compound & symmetry & method & result \\
\hline
GaZr$_5$ & Cmmm, no. 65 & DFT-r2SCAN & conventional cell volume 258.2 Å³; number of formula units Z 2 \\
ScNaS$_2$ & P$\bar{3}$m1, no. 164 & DFT-r2SCAN & unit cell volume 81.37 Å³; number of atoms in the cell 4 \\
Ti$_3$ZrN$_2$S$_2$ & P3m1, no. 156 & SevenNet-0 (machine-learned potential) & cell volume V 101.7 Å³; number of formula units Z 1 \\
PdPr₂PbO₇ & Imma & DFT-r2SCAN & unit cell volume (44 atoms) 612.5 Å³; volume per atom 13.92 Å³ \\
WHf$_2$VC$_4$ & Pmmm, no. 47 & MACE-MPA-0 (machine-learned potential) & cell volume V (Z = 1) 89.07 Å³ \\
alpha-quartz SiO2 & P3221 & DFT-PBEsol & conventional cell volume (Z = 3) 116.1 Å³; volume per atom 12.90 Å³ \\
Pt$_3$Pd$_4$Zr$_2$ & C2/m, no. 12 & DFT-r2SCAN & unit cell volume (18 atoms) 290.9 Å³ \\
ZrHfSr$_2$O$_6$ & I4/m, no. 87 & DFT-PBEsol & volume of the unit cell (20 atoms) 272.0 Å³ \\
aluminum vanadate & C222$_1$, no. 20 & r2SCAN+U & volume of the conventional unit cell (Z = 4) 476.6 Å³; volume per atom 19.86 Å³ \\
SnPbSTe & P2/m, no. 10 & GAM & volume of the unit cell 259.6 Å³; number of atoms in the cell 8 \\
Pd$_4$BaGe$_4$ & I4/m, no. 87 & DFT-r2SCAN & cell volume 360.3 Å³; number of formula units Z 2 \\
FeSi-type GaPd & - & revPBE & unit cell volume (Z = 4) 124.5 Å³; volume per atom 15.56 Å³ \\
InGa3As2Sb2 & Amm2 & r2SCAN+D4 & volume of the unit cell 430.6 Å³; number of formula units Z 2; volume per atom 26.91 Å³ \\
Cu$_2$Mg$_5$Ba & Immm, no. 71 & DFT-r2SCAN & volume of the conventional unit cell (16 atoms) 379.4 Å³ \\
CdAg$_6$Mg$_5$ & C2/m, no. 12 & PET-OMat-S (machine-learned potential) & unit cell volume 447.8 Å³; number of formula units Z 2; volume per atom 18.66 Å³ \\
PTaO$_4$ & Cmmm, no. 65 & DFT-PBE & unit cell volume 137.1 Å³; number of formula units Z 2; volume per atom 11.43 Å³ \\
PtZrO$_4$ & I4$_1$md, no. 109 & WC & cell volume V (24 atoms) 284.8 Å³ \\
C$_4$HAs$_5$ & P2$_1$/c, no. 14 & PET-OMAD-S+D3(BJ) (machine-learned potential) & conventional cell volume 606.2 Å³; number of formula units Z 4 \\
NpCa$_2$O$_5$ & Cmcm, no. 63 & DFT-r2SCAN & unit-cell volume (Z = 4) 526.7 Å³ \\
Pd$_7$Sb$_3$ & C2/m, no. 12 & DFT-r2SCAN & unit-cell volume (20 atoms) 341.8 Å³ \\
SnBi$_2$AgTlSe$_2$S$_3$ & R3m, no. 160 & r2SCAN+rVV10 & unit cell volume (hexagonal axes, 30 atoms) 762.9 Å³ \\
Ni$_2$Ti$_4$P$_5$ & R$\bar{3}$m, no. 166 & DFT-r2SCAN & conventional cell volume (hexagonal axes) 480.2 Å³; number of atoms in the cell 33 \\
Co$_3$TaCu$_2$ & Cm, no. 8 & PET-OMat-S (machine-learned potential) & volume of the unit cell 295.2 Å³; number of formula units Z 4 \\
VSCl & C2/m, no. 12 & r2SCAN+rVV10 & cell volume 238.0 Å³; number of atoms in the cell 12 \\
orthorhombic copper germanium selenide & - & DFT-PBEsol & unit cell volume (12 atoms) 255.6 Å³; volume per atom 21.30 Å³ \\
lithium titanyl phosphate & Pnnm, no. 58 & DFT-r2SCAN & volume of the conventional unit cell (Z = 4) 375.0 Å³ \\
NaInF2 & R-3m & optB88-vdW & unit-cell volume (hexagonal axes) 191.2 Å³; number of formula units Z 3 \\
AuNi$_3$As$_8$ & R$\bar{3}$, no. 148 & DFT-r2SCAN & unit cell volume (hexagonal axes, 36 atoms) 605.2 Å³; volume per atom 16.81 Å³ \\
BiGaO3 & Cm & DFT-r2SCAN & unit cell volume (10 atoms) 130.7 Å³ \\
Co$_5$Ni$_2$Pt$_2$Ru & P4mm, no. 99 & PET-OMat-S (machine-learned potential) & unit-cell volume 123.5 Å³; number of formula units Z 1 \\
SnReS4 & Cm & optB88-vdW & unit cell volume 253.1 Å³; number of formula units Z 2 \\
SnCF8 & Cm & r2SCAN+rVV10 & cell volume V 1041 Å³; number of formula units Z 8; volume per atom 13.01 Å³ \\